Calculated properties

Formula & Space group & Theory & Plasma frequency ω$_{p}$ [eV] & RMS Fermi velocity [×10⁵ m/s] & ρλ [×10⁻¹⁶ Ω m²] & Lowest free-carrier plasma energy [eV] & Largest principal plasma frequency [eV] & Figure of merit ρλ along the optimal transport axis [×10⁻¹⁶ Ω m²] \\
\hline
Ag$_{2}$AuV$_{3}$S$_{6}$ & P$\bar{6}$2m & r2SCAN & 0.44 & 1.61 & 472 & 0.32 & 0.61 & 267 \\
Sc2NiPt3Si4 & P-4m2 & r2SCAN & 3.60 & 4.06 & 18.0 & 3.29 & 4.15 & 14.4 \\
CrFeIr$_{2}$ & Pmmm & r2SCAN & 4.01 & 4.16 & 13.5 & 3.95 & 4.05 & 12.9 \\
Ba$_{3}$Ga$_{2}$Al$_{3}$ & Cmcm & r2SCAN & 2.40 & 3.91 & 35.5 & 1.60 & 3.22 & 20.8 \\